DFT results

Task: estimate the r2SCAN, quasi-harmonic to first order, at constant pressure, with the electrons' part, if any result for InAg16B15Se32 [I-4].
Answer: C_P (r²SCAN, T = 300 K) 1408 J/(mol K)

Q: What does r2SCAN, quasi-harmonic to first order, at constant pressure, with the electrons' part, if any give for BeSiN2 [P-4m2]?
A: The C_P (r²SCAN, T = 300 K) is 50.4 J/(mol K).

Task: estimate the r2SCAN, quasi-harmonic to first order, at constant pressure, with the electrons' part, if any result for BaLa2O2F4 [I4/mmm].
Answer: C_P (r²SCAN, T = 300 K) 206.1 J/(mol K)

Q: What does r2SCAN, quasi-harmonic to first order, at constant pressure, with the electrons' part, if any give for Ca2Si5N8 [Cc]?
A: The C_P (r²SCAN, T = 300 K) is 226 J/(mol K).

Q: What does r2SCAN, quasi-harmonic to first order, at constant pressure, with the electrons' part, if any give for orthorhombic perovskite ScLaO3?
A: The C_P (r²SCAN, T = 300 K) is 103.0 J/(mol K).

Q: What does r2SCAN, quasi-harmonic to first order, at constant pressure, with the electrons' part, if any give for HfTiTa2Al3 [P-6m2]?
A: The C_P (r²SCAN, T = 300 K) is 163.1 J/(mol K).

Task: estimate the r2SCAN, quasi-harmonic to first order, at constant pressure, with the electrons' part, if any result for Nb4N5 [I4/m].
Answer: C_P (r²SCAN, T = 300 K) 171.9 J/(mol K)

Task: estimate the r2SCAN, quasi-harmonic to first order, at constant pressure, with the electrons' part, if any result for Co3NiSi8 [Pm-3m].
Answer: C_P (r²SCAN, T = 300 K) 257 J/(mol K)

Q: What does r2SCAN, quasi-harmonic to first order, at constant pressure, with the electrons' part, if any give for chalcopyrite GaAgTe2?
A: The C_P (r²SCAN, T = 300 K) is 97.6 J/(mol K).

Q: What does r2SCAN+rVV10, quasi-harmonic to first order, at constant pressure, with the electrons' part, if any give for InLa2Te [Cmcm]?
A: The C_P (r²SCAN, T = 300 K) is 101.2 J/(mol K).

Q: What does r2SCAN, quasi-harmonic to first order, at constant pressure, with the electrons' part, if any give for Ca6GeO8 [Fm-3m]?
A: The C_P (r²SCAN, T = 300 K) is 309 J/(mol K).

Task: estimate the r2SCAN+rVV10, quasi-harmonic to first order, at constant pressure, with the electrons' part, if any result for BeMgSe2 [I-42d].
Answer: C_P (r²SCAN, T = 300 K) 86.8 J/(mol K)